At the PBEsol+DMFT level, Ru3Al2Ge (P2/m) shows an electronic specific heat coefficient of 10.062 mJ/(mol K²).
According to PBEsol+DMFT, ZrPd2Cd (Fm-3m) has an electronic specific heat coefficient of 6.424 mJ/(mol K²).
According to PBEsol+DMFT, Fe6Ga3Al2V (Immm) has an electronic specific heat coefficient of 56.95 mJ/(mol K²).
According to PBEsol+DMFT, LaLuCu2O5 (Cm) (+2.4% uniaxial strain along [010]) has an electronic specific heat coefficient of 11.259 mJ/(mol K²).
At the PBEsol+DMFT level, MoMnCoGa (F-43m) shows an electronic specific heat coefficient of 23.636 mJ/(mol K²).
According to PBEsol+DMFT, GdNi2P2 (I4/mmm) (-0.8% uniaxial strain along [100]) has an electronic specific heat coefficient of 4.340 mJ/(mol K²).
According to PBEsol+DMFT, Pd4Se (P-421c) has an electronic specific heat coefficient of 5.810 mJ/(mol K²).
According to PBEsol+DMFT, V6GaSb (Pm-3) has an electronic specific heat coefficient of 46.208 mJ/(mol K²).
According to PBEsol+DMFT, VMoFe2As4 (Pm) has an electronic specific heat coefficient of 80.24 mJ/(mol K²).
At the PBEsol+DMFT level, Hf2VS6 (R-3) (at 1 GPa) shows an electronic specific heat coefficient of 43.425 mJ/(mol K²).
According to PBEsol+DMFT, ZrVIr (Imma) has an electronic specific heat coefficient of 6.039 mJ/(mol K²).
At the PBEsol+DMFT level, LaYMn2Os2P4 (C222) shows an electronic specific heat coefficient of 16.96 mJ/(mol K²).
At the PBEsol+DMFT level, Ag2CoNiAl4 (P4mm) (on the lattice of Ru2CoNiAl4) shows an electronic specific heat coefficient of 11.376 mJ/(mol K²).
At the PBEsol+DMFT level, Sr2NiAuN (P4/mmm) shows an electronic specific heat coefficient of 2.905 mJ/(mol K²).
According to PBEsol+DMFT, Heusler HfRu2Sn has an electronic specific heat coefficient of 0.680 mJ/(mol K²).
At the PBEsol+DMFT level, FeCoSn2 (P4/mmm) shows an electronic specific heat coefficient of 35.328 mJ/(mol K²).
At the PBEsol+DMFT level, Ni2BiSb (Amm2) shows an electronic specific heat coefficient of 6.676 mJ/(mol K²).
According to PBEsol+DMFT, Pt3Ni2Au (110) (P4/mmm) (3.9 Å film) has an electronic specific heat coefficient of 56.550 mJ/(mol K²).
According to PBEsol+DMFT, ZrVNi2Ge4 (P4mm) has an electronic specific heat coefficient of 26.296 mJ/(mol K²).
According to PBEsol+DMFT, W2TiSiC4 (P3m1) (-1% biaxial strain in the (0001) plane) has an electronic specific heat coefficient of 10.208 mJ/(mol K²).
At the PBEsol+DMFT level, RuC2 (Immm) shows an electronic specific heat coefficient of 1.821 mJ/(mol K²).
At the PBEsol+DMFT level, La2NiSb (Pnma) (-1% uniaxial strain along [001]) shows an electronic specific heat coefficient of 9.400 mJ/(mol K²).
According to PBEsol+DMFT, a (010) film of IrRhAl4 (about 7 Å thick (on the ordered crystal's own axes)) has an electronic specific heat coefficient of 5.118 mJ/(mol K²).
At the PBEsol+DMFT level, CrFe2Rh (I4/mmm) shows an electronic specific heat coefficient of 26.000 mJ/(mol K²).